Simulation summary

Ag₃CuY₂ in P4mm by r2SCAN => ρλ along the worst axis 26.0 ×10⁻¹⁶ Ω m²
CuMnIn4S8 in R3m by r2SCAN => closest Cu–S contact distance 2.34 Å, closest In–S contact distance 2.47 Å, closest Mn–S contact distance 2.50 Å
AlIn₄Mg₂Ba in R-3m by r2SCAN => V/N 27.2 Å3/atom
Co₂Bi₁₁O₂₀ in P1 by r2SCAN+U => bulk modulus K 46 GPa
CsGaBP2O8(OH) in P21/c by r2SCAN => n(O 2p) per atom summed over filled states 5.0, centroid of the occupied O 2p PDOS (E_VBM = 0) -2.95 eV
CoMg₃O₄ in Cmmm by r2SCAN+U => ratio of bulk modulus to shear modulus 1.46, speed of sound (longitudinal) 8.75 km/s, S-wave velocity V_S 5.23 km/s, average sound velocity 5.79 km/s, θ_Debye 817 K, minimum phonon thermal conductivity 2.4 W/(m K)
Ca₃PI₃ (310) in I4₁32, half a layer of Ca₂P₂I₂ termination above Ca, from the bulk band edges by r2SCAN+rVV10 => surface electron affinity (EA) 2.67 eV
CoFe₃V in P2₁/m by r2SCAN => V/N 11.9 Å3/atom